DFT results

TaSTe (space group F4̄3m, no. 216)
functional: PBE
cell volume V: 1203 Å³
number of formula units Z: 16
volume per atom: 25.07 Å³